compound & symmetry & method & result \\
\hline
Rb2Co2O5 & C2/m & r2SCAN+rVV10 & cell volume V 273.1 Å³; number of formula units Z 2; volume per atom 15.17 Å³ \\
BPH & P3m1 & DFT-r2SCAN & volume of the unit cell (Z = 2) 67.44 Å³ \\
Be8HfTa3 & Fmmm & DFT-PBEsol & cell volume V (Z = 4) 556.5 Å³; volume per atom 11.59 Å³ \\
NaNbO3 & R3c & PET-OMat-S (machine-learned potential) & unit cell volume (hexagonal axes, Z = 6) 377.9 Å³ \\
NiAuIn2 & P-3m1 & DFT-r2SCAN & unit cell volume 78.68 Å³; number of formula units Z 1 \\
GaB3N3As & P3m1 & PET-OMAD-S (machine-learned potential) & conventional cell volume 72.71 Å³; number of formula units Z 1 \\
KNbO3 & P4mm & DFT-r2SCAN & unit cell volume (Z = 1) 64.86 Å³ \\
SiI4 & Pa-3 & PBE+D3 & volume of the conventional unit cell 1638 Å³; number of formula units Z 8; volume per atom 40.96 Å³ \\
Sc3In2Se6 & C2/m & SevenNet-0 (machine-learned potential) & volume of the unit cell 591.9 Å³; number of atoms in the cell 22; volume per atom 26.91 Å³ \\
ReO3-type AlF3 & - & DFT-r2SCAN & volume of the conventional unit cell (4 atoms) 46.49 Å³; volume per atom 11.62 Å³ \\
KRbLaSbSe4 & P2/m & DFT-PBEsol & volume of the conventional unit cell 247.9 Å³; number of formula units Z 1 \\
Li2Be(CO3)2 & C2 & PBE0 & cell volume V (22 atoms) 242.9 Å³ \\
RhBiSe & P213 & DFT (LDA) & volume of the unit cell 242.9 Å³; number of formula units Z 4; volume per atom 20.24 Å³ \\
CoSb3 skutterudite & - & DFT-PBE & cell volume 757.9 Å³; number of formula units Z 8 \\
KCuH2 & I-42d & MS1 & unit cell volume (Z = 4) 219.2 Å³ \\
Y2SbO2 & I4/mmm & optB88-vdW & conventional cell volume 196.3 Å³; number of atoms in the cell 10; volume per atom 19.63 Å³ \\
Rb5AuO2Te & P4/mmm & PET-OMAD-S (machine-learned potential) & unit-cell volume (9 atoms) 296.6 Å³ \\
YCuSb & P-6m2 & DFT-r2SCAN & conventional cell volume (3 atoms) 66.21 Å³ \\
ordered Hf0.25Zr0.25Ti0.5O2 & C222 & DFT-PBE & unit cell volume (24 atoms) 313.3 Å³ \\
Nb2Al3 & C2/m & DFT-PBEsol & unit cell volume (10 atoms) 163.4 Å³ \\
Ti6In2N & Fm-3m & rev-vdW-DF2 & unit cell volume (Z = 4) 579.4 Å³ \\
Sc5Sn3As & P63/mcm & DFT-r2SCAN & cell volume (Z = 2) 401.2 Å³ \\
ScInGe & Cmcm & DFT-HSE06 & volume of the unit cell (12 atoms) 250.3 Å³; volume per atom 20.86 Å³ \\
Sc4TiNi5 & P4/mmm & DFT-r2SCAN & volume of the conventional unit cell (Z = 1) 152.0 Å³; volume per atom 15.20 Å³ \\